Computed values

Crystal; Space group; Functional; Result
RhThP; P6₃/mmc; r²SCAN; "reflectivity (450 nm) 55 %; reflectivity (550 nm) 44 %; reflectivity (633 nm) 39 %; reflectivity (650 nm) 39 %"
Na₂LuCO₇P; P2₁/m; r²SCAN; "average net Bader charge per Na atom 0.90 e; average net Bader charge per Lu atom 2.26 e; average net Bader charge per C atom 2.36 e; average net Bader charge per P atom 3.87 e; average net Bader charge per O atom -1.47 e"
C₁₄H₁₂ClN₃OS; P1̄; r2SCAN+rVV10; "energy above the ground-state hull 232 meV atom⁻¹; cohesion energy 5.03 eV/atom; crystallographic density D_x 1.58 g/cc"
CsVAs2; Fd-3m; r²SCAN; mean atomic volume 36 Å^3/atom